| Formula | Symmetry | Case | Theory | Remark | Result |
|---|---|---|---|---|---|
| Nb3TeI7 | P3m1 | I vacancy, site 3d at 0.5 0.5 0.22, in equilibrium with the phases into which the crystal would decompose | r2SCAN+rVV10 with HSE06 band edges | - | formation energy with Fermi level at valence band top (charge +1) 0.49 eV; formation energy with Fermi level at valence band top (charge 0) 1.53 eV |
| octalithium plumbate | R-3 | O_i, in the growth limit that most favours this defect | r2SCAN with HSE06 band edges | - | formation energy with Fermi level at valence band top (charge +1) 1.23 eV; formation energy with Fermi level at valence band top (charge 0) 2.28 eV; formation energy with Fermi level at valence band top (charge -1) 5.87 eV; formation energy with Fermi level at valence band top (charge -2) 8.70 eV |
| NbLaCa2O6 | Pc | V_Ca, Wyckoff position 2a at (0.23, 0.25, 0.75), chemical potentials most favourable to the defect | r2SCAN with HSE06 band edges | further charges may be stable | formation energy with Fermi level at valence band top (charge +1) 2.30 eV; formation energy with Fermi level at valence band top (charge 0) 3.73 eV; formation energy with Fermi level at valence band top (charge -2) 5.88 eV |
| Mg3CaSiN4 | I41/a | H_i, in the growth limit that most favours this defect | r2SCAN with HSE06 band edges | - | formation energy with Fermi level at valence band top (charge +1) -0.89 eV; formation energy with Fermi level at valence band top (charge -1) 3.63 eV |
| Cd3BeSe4 | P-43m | Cd vacancy, in the growth that favours it most | r2SCAN+rVV10 with HSE06 band edges | further charges may be stable | formation energy with Fermi level at valence band top (charge +2) 1.13 eV; formation energy with Fermi level at valence band top (charge 0) 1.85 eV; formation energy with Fermi level at valence band top (charge -1) 2.47 eV; formation energy with Fermi level at valence band top (charge -2) 3.60 eV |
| tetragonal zirconium dioxide | - | Ru_i, in the growth limit that most favours this defect | r2SCAN with HSE06 band edges | further charges may be stable | formation energy with Fermi level at valence band top (charge +4) -6.31 eV; formation energy with Fermi level at valence band top (charge +3) -4.62 eV; formation energy with Fermi level at valence band top (charge +2) -2.35 eV; formation energy with Fermi level at valence band top (charge +1) 2.00 eV |
| wurtzite GaP | P63mc | P vacancy, in the growth that favours it most | r2SCAN with HSE06 band edges | further charges may be stable | formation energy with Fermi level at valence band top (charge -3) 7.02 eV |
| C7H10N2 | P21/c | H vacancy, site 4e at 0.4 0.13 0.51, in equilibrium with the phases into which the crystal would decompose | r2SCAN+rVV10 with HSE06 band edges | further charges may be stable | formation energy with Fermi level at valence band top (charge +1) 1.36 eV; formation energy with Fermi level at valence band top (charge 0) 1.33 eV; formation energy with Fermi level at valence band top (charge -1) 3.23 eV |
| CuTb3SiSe7 | P63 | H_i, in the growth limit that most favours this defect | r2SCAN with HSE06 band edges | further charges may be stable | formation energy with Fermi level at valence band top (charge +1) 0.96 eV; formation energy with Fermi level at valence band top (charge -1) 2.96 eV |
| double perovskite YBa2SbO6 | Fm-3m | V_Ba, in the growth limit that most favours this defect | r2SCAN with HSE06 band edges | further charges may be stable | formation energy with Fermi level at valence band top (charge +2) 4.62 eV; formation energy with Fermi level at valence band top (charge -1) 4.71 eV; formation energy with Fermi level at valence band top (charge -2) 5.50 eV |
| Ag3P11 | Cm | Si_P, Wyckoff site 4b, x = 0.33, y = 0.28, z = 0.27, growth conditions minimizing the defect formation energy | r2SCAN with HSE06 band edges | - | formation energy with Fermi level at valence band top (charge 0) 1.17 eV; formation energy with Fermi level at valence band top (charge -1) 1.21 eV |
| Pd3P2S8 | P-3m1 | interstitial Li, in the growth that favours it most | r2SCAN+rVV10 with HSE06 band edges | further charges may be stable | formation energy with Fermi level at valence band top (charge +1) -0.46 eV |
| indium gallium zinc oxide | R3m | Er_Ga, in the growth limit that most favours this defect | r2SCAN with HSE06 band edges | - | formation energy with Fermi level at valence band top (charge 0) 1.05 eV |
| strontium yttrium oxide | Fd-3m | Cl_O, in the growth limit that most favours this defect | r2SCAN with HSE06 band edges | further charges may be stable | formation energy with Fermi level at valence band top (charge +1) -2.96 eV |
| alumotantite (aluminum tantalate) | - | Ta_i, in the growth limit that most favours this defect | r2SCAN with HSE06 band edges | further charges may be stable | formation energy with Fermi level at valence band top (charge +2) -3.37 eV; formation energy with Fermi level at valence band top (charge +1) 0.35 eV; formation energy with Fermi level at valence band top (charge 0) 4.34 eV |
| Sn2Al2Ca2O9 | Pbcn | Mg_Al, in the growth limit that most favours this defect | r2SCAN with HSE06 band edges | - | formation energy with Fermi level at valence band top (charge -1) 3.85 eV |